DFT results

r2SCAN meta-GGA run on TaNbC in P-3m1, superlattice, 2/2 stacking finished: C33 = 487.9 GPa, C44 = 113.1 GPa, ħω_p (directional average) = 3.465 eV, unscreened plasma energy in the basal plane = 3.411 eV, free-carrier plasma energy in the c direction = 3.571 eV, direction-averaged ρλ = 23.56 10⁻¹⁶ Ω m²
HSE06 hybrid DFT run on Li3NbS4 in Pmn2_1 finished: computed min. direct gap = 2.34 eV
DFT (PBEsol) run on IrRhAl2 in P4/mmm finished: intrinsic resistivity at 300 K = 6 μΩ cm
r2SCAN meta-GGA run on Ca2Mg7Hg2 in Ibam finished: E_form = -0.2 eV/atom